First-principles data

As$_{16}$Be$_7$NaSn$_8$ (I-4)
functional: DFT (r2SCAN)
volume of the conventional unit cell: 1473 Å³
number of formula units Z: 2

PtRhTaZn (I-4m2)
functional: DFT (PBEsol)
volume of the conventional unit cell: 117.0 Å³
number of formula units Z: 2
volume per atom: 14.63 Å³

potassium trichlorocuprate(I) (Pnma)
functional: DFT (r2SCAN)
volume of the conventional unit cell: 617.8 Å³
number of atoms in the cell: 24

GaIn$_2$S$_3$Sc$_6$ (C2/m)
functional: MACE-MPA-0 (machine-learned potential)
volume of the conventional unit cell (24 atoms): 492.8 Å³

Cu$_2$Ru$_4$Ta$_3$Ti$_3$ (P-3m1)
functional: DFT (PBE)
volume of the conventional unit cell (12 atoms): 182.4 Å³

HgK$_2$Sn (Cmcm)
functional: DFT (r2SCAN)
volume of the conventional unit cell (Z = 4): 601.9 Å³

InSbTe3 (R3m)
functional: r²SCANh
volume of the conventional unit cell (hexagonal axes): 499.3 Å³
number of atoms in the cell: 15

AlGaMg$_6$Pd$_2$ (Pmm2)
functional: SevenNet-0 (machine-learned potential)
remark: doubtful: it relaxed to a cell whose proportions differ from the given one's by over 8%
volume of the conventional unit cell: 194.9 Å³
number of formula units Z: 1

C12H12N4S2 (P21/c)
functional: r²SCAN+rVV10
volume of the conventional unit cell: 610.8 Å³
number of atoms in the cell: 60
volume per atom: 10.18 Å³

F$_6$NiPd (R-3)
functional: DFT (r2SCAN)
volume of the conventional unit cell (hexagonal axes): 279.2 Å³
number of formula units Z: 3

Sn4Te3S (P2/c)
functional: r²SCAN+rVV10
volume of the conventional unit cell: 488.2 Å³
number of formula units Z: 2

In$_2$Li$_2$SSe$_4$Zn (Cm)
functional: HSE12s+SOC
volume of the conventional unit cell (Z = 2): 495.6 Å³
volume per atom: 24.78 Å³